In5AlN5As (P3m1), neutral In vacancy (site 4 of 5), 36-atom cell, from the pure elements / MACE-MPA-0 (machine-learned potential) (remark: doubtful: a label or description may not fit the structure that was computed) / formation energy -0.70 eV
W3HfSe4Te4 (Pmm2, no. 25) / LDA (remark: doubtful: it includes the strain energy of another functional's geometry) / formation energy -0.38 eV/atom
Cu2SnS3 (010) (Cc)/Si3N4 (10-10) (P31c) interface / r2SCAN+rVV10 with HSE06 band edges / valence offset (film less substrate) 2.15 eV / conduction offset (film less substrate) -3.39 eV
Cs2GeW3O12 (C2, no. 5) / r2SCAN / energy above hull 0.0 meV/atom / cohesive energy 5.83 eV/atom / density 6.78 g/cm³ / formation energy with spin-orbit coupling -2.303 eV/atom
Ca2Ir5InB2 (P4/mbm, no. 127) / r2SCAN / states at the Fermi level per eV per atom of its element (Ca 3d) 0.12 / states at the Fermi level per eV per atom of its element (Ir 5d) 0.29 / states at the Fermi level per eV per atom of its element (In 5s) 0.010 / states at the Fermi level per eV per atom of its element (In 5p) 0.17 / states at the Fermi level per eV per atom of its element (B 2p) 0.10
alpha-CdSO4 / r2SCANh / computed smallest direct gap 5.261 eV
Y2Rh4ZnGe3 (P-4m2, no. 115) / r2SCAN / interband ε2 (0.5 eV) 79 / interband ε2 (0.75 eV) 43 / interband ε2 (1 eV) 35 / interband ε2 (1.25 eV) 25 / interband ε2 (1.5 eV) 21 / interband ε2 (2 eV) 15
Na3Cu3P2 (R-3m, no. 166) / r2SCAN / electron mass (in the ab plane) 0.21 m_e / electron mass (along c) 0.91 m_e